DFT results

## Ag4Sr3Zn4 (Immm)
r²SCAN results
nearest neighbours (Zn–Zn): 2.57 Å
nearest neighbours (Ag–Zn): 2.62 Å
nearest neighbours (Sr–Zn): 3.39 Å

## CoGa6Ir5 (Cmmm)
r²SCAN results
mean Bader basin volume (Co): 11.6 Å³
mean Bader basin volume (Ir): 18.2 Å³
mean Bader basin volume (Ga): 10.1 Å³

## 1T-TiS2 (P-3m1), O on S's site, in the growth that favours it most
r²SCAN+rVV10 with HSE06 band edges results
formation energy with Fermi level in mid gap: 0.46 eV

## C2H6ClCuN7 (P21/c)
r²SCAN+rVV10 results
electron mass (at 22° from [101]): 21 m_e
electron mass (along b): 30 m_e